First-principles data

When Lu2V2O7 (space group P-1, no. 2) (temperature: 300, mass of: Lu, mass: 114.8) is calculated with Boltzmann equation in r2SCAN+U, with Lu's mass set to 114.8, the mean fractional linewidth ⟨Γ/ω⟩ at T = 300 K from the phonon BTE (r2SCAN+U, one element assigned a different mass) is 1.80 %, the off-diagonal fraction of the phonon thermal conductivity at 300 K in an r2SCAN+U BTE calculation with the mass of one atomic species changed is 7.00 %, the proportion of heat-carrying phonon scattering caused by 4-phonon interactions at 300 K (Peierls-Boltzmann equation, r2SCAN with a Hubbard U correction, one element assigned a different mass) is 5.0 % and the mean free path above which phonons carry half of the heat at 300 K (Boltzmann transport equation, r²SCAN+U, altered mass for one element) is 46.5 nm.